| Formula | Space group | Theory | Result |
|---|---|---|---|
| BaEr2CoO5 | Immm | r2SCAN+U | unit cell volume (18 atoms) 242.8 Å³ |
| Sr₂GaGeN | P2₁/m | r2SCAN+rVV10 | unit cell volume (10 atoms) 230.4 Å³ |
| Zr₂MoO₆ | P1̄ | r2SCAN+rVV10 | unit cell volume 218.5 Å³; number of formula units Z 2; volume per atom 12.14 Å³ |
| ScAlN₂ | P4̄m2 | PBE | unit cell volume 50.36 Å³; number of formula units Z 1; volume per atom 12.59 Å³ |
| SiSn | P6₃mc | r2SCAN | unit cell volume 326.6 Å³; number of formula units Z 6 |
| ThPtIn | P6̄2m | r2SCAN | unit cell volume 209.6 Å³; number of atoms in the cell 9 |
| ZrTaTi2 | Fm-3m | SCAN | unit cell volume (Z = 4) 291.7 Å³; volume per atom 18.23 Å³ |
| K2SnS3 | P-1 | r2SCAN | unit cell volume (12 atoms) 362.9 Å³ |
| ordered In₀.₇₅Al₀.₂₅P₀.₇₅As₀.₂₅ | P3m1 | HSE06 | unit cell volume 199.5 Å³; number of atoms in the cell 8 |
| CoAgCu4 | Cm | PBE | unit cell volume 154.3 Å³; number of atoms in the cell 12; volume per atom 12.86 Å³ |
| Ti₆MoCu | Pmmm | PBEsol | unit cell volume 124.7 Å³; number of formula units Z 1 |
| In2BiO5 | C2/c | MACE-MPA-0 (machine-learned potential) | unit cell volume 468.8 Å³; number of atoms in the cell 32 |
| BaTaNbO₆ | R3 | r2SCANh | unit cell volume (hexagonal axes) 452.8 Å³; number of formula units Z 3 |
| PdPb₄ | Ccce | PBE | unit cell volume (20 atoms) 582.2 Å³ |
| TaMoRu₃Co₃ | P4̄m2 | r2SCAN | unit cell volume 103.7 Å³; number of atoms in the cell 8; volume per atom 12.96 Å³ |
| Ag₃ReO₅ | R3̄ | r2SCAN | unit cell volume (hexagonal axes, Z = 6) 910.4 Å³ |
| chalcopyrite ZnSnSb₂ | - | r2SCAN+rVV10 | unit cell volume (Z = 4) 496.8 Å³ |
| InGaS2 | P63mc | r2SCAN+D4 | unit cell volume (8 atoms) 192.4 Å³ |
| Te4AsP3Se2 | Cm | PET-OMat-S+D3(BJ) (machine-learned potential) | unit cell volume 480.7 Å³; number of atoms in the cell 20 |
| Eu₂Mo₃Si₄ | P2₁/c | PBE+U | unit cell volume (Z = 2) 318.4 Å³ |
| Cu₃Au₃As₂ | Fmmm | r2SCAN+D3(BJ) | unit cell volume 821.0 Å³; number of atoms in the cell 32 |
| CaCd₂Se₃ | Imm2 | r2SCAN+rVV10 | unit cell volume 365.4 Å³; number of formula units Z 2; volume per atom 30.45 Å³ |
| Ni₂AuSn₄ | R3̄m | PBEsol | unit cell volume (hexagonal axes, 21 atoms) 407.8 Å³ |
| A15 V₃Ga | - | BLYP | unit cell volume 113.3 Å³; number of atoms in the cell 8; volume per atom 14.16 Å³ |